Cs3NaNb4O12 [Im-3m]
functional: r2SCAN meta-GGA
conventional cell volume (40 atoms): 543.5 Å³
volume per atom: 13.59 Å³